Simulation summary

1. GaTeF in No. 58: r2SCAN+rVV10 constant-volume heat capacity (Cv, 50 K) 27.3 J/(mol K), constant-volume heat capacity (Cv, 100 K) 48.6 J/(mol K), constant-volume heat capacity (Cv, 200 K) 63.0 J/(mol K), constant-volume heat capacity (Cv, 298 K) 68.4 J/(mol K), constant-volume heat capacity (Cv, 600 K) 72.9 J/(mol K), constant-volume heat capacity (Cv, 1000 K) 74.1 J/(mol K)
2. BaAgScSe$_3$ in No. 11: r2SCAN+rVV10 constant-volume heat capacity (Cv, 50 K) 62.4 J/(mol K), constant-volume heat capacity (Cv, 100 K) 111.6 J/(mol K), constant-volume heat capacity (Cv, 200 K) 138.0 J/(mol K), constant-volume heat capacity (Cv, 298 K) 144.0 J/(mol K), constant-volume heat capacity (Cv, 600 K) 148.2 J/(mol K), constant-volume heat capacity (Cv, 1000 K) 149.4 J/(mol K)